With HISS, we obtain for Rh2CuAl (P4mm) a unit cell volume (4 atoms) of 51.67 Å³.
With r²SCAN+rVV10, we obtain for Ba3Al2P4 (C2/c) a unit cell volume (36 atoms) of 993.6 Å³.
With WC, we obtain for MoNi2Cu (P4/mmm) a unit cell volume (4 atoms) of 47.57 Å³.
Calculations on GeSi4C (Cm) with PET-OMAD-S (machine-learned potential) yield a volume of the unit cell (Z = 2) of 202.3 Å³.
Calculations on Ru2Te (P63/mmc) with PBEsol yield a unit-cell volume of 103.9 Å³ and a number of atoms in the cell of 6.
With r²SCAN+rVV10, we obtain for Cs3CuS2 (R-3c) a volume of the conventional unit cell (hexagonal axes) of 1365 Å³, a number of atoms in the cell of 36 and a volume per atom of 37.92 Å³.
With r2SCAN, we obtain for VCoNiRh (Pmmm) a volume of the unit cell of 47.72 Å³, a number of atoms in the cell of 4 and a volume per atom of 11.93 Å³.
Calculations on Hg4SSe2Te (C2/m) with PBEsol yield a cell volume V of 372.6 Å³, a number of formula units Z of 2 and a volume per atom of 23.29 Å³.
With HSE06, we obtain for Al2SiTe (I-42d) a conventional cell volume of 420.7 Å³, a number of atoms in the cell of 16 and a volume per atom of 26.29 Å³.
Calculations on InSb3SeTe5 (Pm) with HSE06+D3(BJ) yield a cell volume V (10 atoms) of 292.2 Å³.
Calculations on NaCaCdInBr6 (R3) with HSE06 yield a unit cell volume (hexagonal axes) of 978.4 Å³, a number of formula units Z of 3 and a volume per atom of 32.61 Å³.
Calculations on PdCu (I41/amd) with r2SCAN yield a unit-cell volume (Z = 4) of 106.6 Å³.
With PBEsol, we obtain for ScZr3Al2 (P-4m2) a volume of the unit cell (6 atoms) of 124.9 Å³.
Calculations on MoTiN2 (P-6m2) with PBE yield a cell volume V (4 atoms) of 39.28 Å³.
With r2SCAN, we obtain for NiPt3Cu12 (P4/mmm) a cell volume of 194.7 Å³, a number of formula units Z of 1 and a volume per atom of 12.17 Å³.
Calculations on IrPSe (P213) with HSE06 yield a unit cell volume of 194.9 Å³, a number of atoms in the cell of 12 and a volume per atom of 16.24 Å³.
With r2SCAN, we obtain for CsHgS (I4/mmm) a unit cell volume (Z = 4) of 570.8 Å³.
Calculations on BiPO4 (I41/amd) with PBEsol yield a conventional cell volume (Z = 4) of 313.2 Å³.
With PBEsol, we obtain for TaRuCoAl (Pmmm) a unit cell volume (4 atoms) of 54.58 Å³ and a volume per atom of 13.64 Å³.
With PBEsol, we obtain for SrLaIr4Ge4 (Cmmm) a unit-cell volume of 367.6 Å³ and a number of atoms in the cell of 20.
Calculations on LiNi3Si (R3m) with LDA yield a unit cell volume (hexagonal axes, 30 atoms) of 298.8 Å³ and a volume per atom of 9.960 Å³.
Calculations on LiVAs2O7 (P21) with PBE+U yield a unit-cell volume (22 atoms) of 302.3 Å³ and a volume per atom of 13.74 Å³.
With PBE+D3(BJ), we obtain for KNa2CuO2 (I4mm) a conventional cell volume (Z = 2) of 202.2 Å³.
With OFR2, we obtain for MgHf3N4 (Pm-3m) a unit-cell volume of 88.84 Å³ and a number of formula units Z of 1.